DFT results

crystal; space group; functional; result
CaLaMg4As4; C2/m, monoclinic; optPBE-vdW; "unit cell volume 483.9 Å³; number of atoms in the cell 20; volume per atom 24.19 Å³"
Ag2HgSiSTe3; Cm, monoclinic; r2SCAN+D3(BJ); "cell volume V 455.9 Å³; number of formula units Z 2; volume per atom 28.49 Å³"
hafnium disulfide; R-3m, rhombohedral; r2SCAN+D3(BJ); unit-cell volume (hexagonal axes, 9 atoms) 204.0 Å³
HgInPSe; R3m, rhombohedral; r2SCAN+SOC; "volume of the conventional unit cell (hexagonal axes, 12 atoms) 326.8 Å³; volume per atom 27.23 Å³"
VNbO4; P2_1/c, monoclinic; PET-OMat-S (machine-learned potential); unit-cell volume (12 atoms) 140.2 Å³
C7H5ClN4O; P2_1/c, monoclinic; r2SCAN+rVV10; "unit cell volume 781.9 Å³; number of atoms in the cell 72; volume per atom 10.86 Å³"
Li2Ag2Sn2SbAs3; Fmm2, orthorhombic; PET-OMat-S (machine-learned potential); volume of the conventional unit cell (40 atoms) 994.8 Å³
BaGeO2(SO4); P21; r2SCAN; "unit-cell volume (72 atoms) 999.4 Å³; volume per atom 13.88 Å³"
Lu5Pt2Sn; I4/mcm; PBE; "unit cell volume 779.8 Å³; number of atoms in the cell 32"
Hf2OF5; Immm, orthorhombic; PBEsol; unit cell volume (16 atoms) 271.3 Å³
Fe5Co3Ni6; Cm; PBEsol; "unit cell volume 299.3 Å³; number of formula units Z 2"
NaZnP; R3m, rhombohedral; r2SCAN+rVV10; "conventional cell volume (hexagonal axes) 194.2 Å³; number of formula units Z 3"
CaC2; I4/mmm; r2SCAN; unit-cell volume (Z = 2) 95.58 Å³
Rb2CrHf2O6; C2/m, monoclinic; r2SCAN; unit cell volume (Z = 2) 349.6 Å³
Rh2CuNiAl2; Fmm2; PET-OMat-S (machine-learned potential); cell volume V (24 atoms) 374.1 Å³
RuCo2Ni2; C2/m, monoclinic; PBEsol; volume of the unit cell (Z = 2) 110.1 Å³
SbAlO3; R3m, rhombohedral; MACE-MPA-0 (machine-learned potential); "unit-cell volume (hexagonal axes) 181.5 Å³; number of formula units Z 3"
lead chlorapatite (Pb5(PO4)3Cl); -; HSE06; "cell volume 650.6 Å³; number of atoms in the cell 42"
TeSePtS6; Cm; rev-vdW-DF2; "conventional cell volume (18 atoms) 396.9 Å³; volume per atom 22.05 Å³"
MgH2CdO2Cl2; P3m1, trigonal; HSE06; "unit cell volume 115.2 Å³; number of atoms in the cell 8; volume per atom 14.40 Å³"
Rb8WMo8Sb6TeO48; P1, triclinic; HSEsol; "volume of the unit cell 1086 Å³; number of formula units Z 1; volume per atom 15.08 Å³"
magnesium titanate; R-3c, rhombohedral; PBEsol; "volume of the unit cell (hexagonal axes) 305.4 Å³; number of atoms in the cell 30"
TiGaO3; R3c, rhombohedral; PBE; unit-cell volume (hexagonal axes, Z = 6) 319.4 Å³
farringtonite (magnesium phosphate); -; r2SCAN+rVV10; volume of the conventional unit cell (Z = 2) 312.8 Å³